DFT results

PBE0 gives RbVCl3 [P63/mmc] (remark: not the ground state) a magnetic moment of 3.0 μB/formula unit. HSE06 predicts that tetragonal InZn2LiTe4 [I-4, No. 82] has a magnetic moment of 0.00 μB/formula unit. r2SCAN predicts that CoAsS [Pbca] has a magnetic moment of 0.00 μB/formula unit. r2SCAN+rVV10 gives CuAu-ordered Ga2AsP [P-4m2] a magnetic moment of 0.00 μB/formula unit. HSE06 predicts that tetrataenite (FeNi) has a magnetic moment of 3.59 μB/formula unit. MS2 gives Ru9Hg3B2C [P-3m1] (remark: another spin order may be lower) a magnetic moment of 5.53 μB/formula unit. PBEsol predicts that tetragonal MnSc2Ba2O6 [I4/mmm, No. 139] (remark: another spin order may be lower) has a magnetic moment of 3.83 μB/formula unit. r2SCAN gives cubic ReTi [Pm-3m, No. 221] a magnetic moment of 0.00 μB/formula unit. HSE06 gives tetragonal ZnCu2Ti3 [P4/mmm, No. 123] (remark: other calculations of this phase find no net moment) a magnetic moment of 3.23 μB/formula unit. LDA gives orthorhombic Ni2FeMn [Pmmm, No. 47] (remark: not the ground state) a magnetic moment of 4.63 μB/formula unit. r2SCAN gives hexagonal ReCuN2 [P6_3/mmc, No. 194] a magnetic moment of 0.00 μB/formula unit. r2SCAN+U gives orthorhombic TiCrSr2O6 [Cmmm, No. 65] a magnetic moment of 0.00 μB/formula unit. r2SCAN+rVV10 predicts that LiGaTc2O6 [R3] has a magnetic moment of 0.00 μB/formula unit. HSE06+D3 predicts that Cs3BP2 [C2/c] has a magnetic moment of 0.00 μB/formula unit. r2SCAN gives hexagonal RbSi3VO9 [P-6c2, No. 188] a magnetic moment of 0.00 μB/formula unit. r2SCAN gives monoclinic NbAl3O6 [C2/m, No. 12] a magnetic moment of 0.00 μB/formula unit. r2SCAN predicts that hexagonal FeTe [P63/mmc] (remark: other calculations of this phase find no net moment) has a magnetic moment of 2.10 μB/formula unit. r2SCAN+U predicts that trigonal VSiF6 [P312, No. 149] has a magnetic moment of 0.00 μB/formula unit. r2SCAN gives TiV4Mn [C2/m] a magnetic moment of 0.00 μB/formula unit. r2SCAN predicts that tetragonal GaZn3Li4 [P-4m2, No. 115] has a magnetic moment of 0.00 μB/formula unit. r2SCAN gives LiBa2Sr4CuZnSc4O10Te4 [C222] a magnetic moment of 0.00 μB/formula unit. r2SCAN gives MgCo2F6 [P-31m] (remark: doubtful: it relaxed to a cell whose proportions differ from the given one's by over 8%; another spin order may be lower) a magnetic moment of 6.00 μB/formula unit. r2SCAN predicts that orthorhombic MoZr2C3 [Immm, No. 71] has a magnetic moment of 0.00 μB/formula unit. PBE gives cubic trimanganese silicide (Mn3Si) [Pm-3m, No. 221] a magnetic moment of 4.97 μB/formula unit.